{"compound": "Mg2CuGa", "space_group": "Cmcm", "method": "DFT (r2SCAN)", "dNN(Cu–Ga) [Å]": 2.44, "dNN(Mg–Ga) [Å]": 2.72}
{"compound": "ThGaKCl6", "space_group": "No. 163", "method": "r²SCAN+rVV10", "dNN(Th–Cl) [Å]": 2.69, "dNN(Ga–Cl) [Å]": 3.01, "dNN(K–Cl) [Å]": 3.10}
{"compound": "Ga2InTi9", "space_group": "No. 123", "method": "DFT (r2SCAN)", "dNN(Ti–Ga) [Å]": 2.82, "dNN(Ti–Ti) [Å]": 2.83, "dNN(Ti–In) [Å]": 2.89}
{"compound": "Ce2PBr2", "space_group": "No. 164", "method": "r²SCAN+rVV10", "dNN(Ce–P) [Å]": 2.91, "dNN(Ce–Br) [Å]": 3.04}
{"compound": "Ti5Si", "space_group": "No. 189", "method": "DFT (r2SCAN)", "dNN(Ti–Ti) [Å]": 2.67, "dNN(Ti–Si) [Å]": 2.73}
{"compound": "Sr3Pt4Ge2", "space_group": "C2/m", "method": "DFT (r2SCAN)", "dNN(Pt–Ge) [Å]": 2.45, "dNN(Sr–Pt) [Å]": 3.13}
{"compound": "USe2Br2", "space_group": "C2/m", "method": "r²SCAN+rVV10", "dNN(Se–Se) [Å]": 2.33, "dNN(U–Br) [Å]": 2.86}
{"compound": "Al4HgO7", "space_group": "No. 15", "method": "DFT (r2SCAN)", "dNN(Al–O) [Å]": 1.74, "dNN(Hg–O) [Å]": 2.32}
{"compound": "ZnTi4N2S", "space_group": "P-6m2", "method": "DFT (r2SCAN)", "dNN(Ti–N) [Å]": 2.07, "dNN(Ti–S) [Å]": 2.46, "dNN(Zn–Ti) [Å]": 2.81}
{"compound": "Co4La8Sr", "space_group": "No. 87", "method": "DFT (r2SCAN)", "dNN(La–Co) [Å]": 2.65, "dNN(Sr–La) [Å]": 4.09}
{"compound": "MnK2H9", "space_group": "No. 189", "method": "DFT (r2SCAN)", "dNN(Mn–H) [Å]": 1.52, "dNN(K–H) [Å]": 2.61}
{"compound": "Rb2TcF7", "space_group": "Pmmn", "method": "DFT (r2SCAN)", "dNN(Tc–F) [Å]": 1.93, "dNN(Rb–F) [Å]": 2.83}
{"compound": "RuBiO4", "space_group": "No. 15", "method": "DFT (r2SCAN)", "dNN(Ru–O) [Å]": 1.93, "dNN(Bi–O) [Å]": 2.15}
{"compound": "Cu2NiTi3(PO4)6", "space_group": "P1", "method": "r²SCAN+U", "dNN(P–O) [Å]": 1.48, "dNN(Ti–O) [Å]": 1.86, "dNN(Ni–O) [Å]": 1.97, "dNN(Cu–O) [Å]": 1.99}
{"compound": "dicalcium silicide", "space_group": "No. 194", "method": "DFT (r2SCAN)", "dNN(Ca–Si) [Å]": 2.93, "dNN(Ca–Ca) [Å]": 3.41}
{"compound": "InBa", "space_group": "No. 65", "method": "DFT (r2SCAN)", "dNN(In–In) [Å]": 3.10, "dNN(Ba–In) [Å]": 3.66}
{"compound": "Li2KSiF8", "space_group": "No. 2", "method": "DFT (r2SCAN)", "dNN(Si–F) [Å]": 1.69, "dNN(Li–F) [Å]": 1.90, "dNN(K–F) [Å]": 2.66}
{"compound": "UAgBr5", "space_group": "No. 15", "method": "r²SCAN+rVV10", "dNN(Ag–Br) [Å]": 2.55, "dNN(U–Br) [Å]": 2.70}
{"compound": "In5AgTe8", "space_group": "No. 216", "method": "r²SCAN+rVV10", "dNN(Ag–Te) [Å]": 2.75, "dNN(In–Te) [Å]": 2.84}
{"compound": "C3HAg2N3O3", "space_group": "No. 15", "method": "r²SCAN+rVV10", "dNN(N–H) [Å]": 1.03, "dNN(C–O) [Å]": 1.25, "dNN(C–N) [Å]": 1.35, "dNN(Ag–N) [Å]": 2.09, "dNN(Ag–O) [Å]": 2.21}
{"compound": "MnPt5", "space_group": "C2/m", "method": "DFT (r2SCAN)", "dNN(Mn–Pt) [Å]": 2.76, "dNN(Pt–Pt) [Å]": 2.76}
{"compound": "palladium diphosphide", "space_group": "No. 15", "method": "DFT (r2SCAN)", "dNN(P–P) [Å]": 2.21, "dNN(Pd–P) [Å]": 2.35}
{"compound": "1212-type Cu2YSr2TlO7", "method": "r²SCAN+U", "dNN(Cu–O) [Å]": 1.91, "dNN(Tl–O) [Å]": 2.07, "dNN(Y–O) [Å]": 2.39, "dNN(Sr–O) [Å]": 2.49}
{"compound": "CoNa5O2S", "space_group": "No. 123", "method": "DFT (r2SCAN)", "dNN(Co–O) [Å]": 1.74, "dNN(Na–O) [Å]": 2.24, "dNN(Na–S) [Å]": 3.02}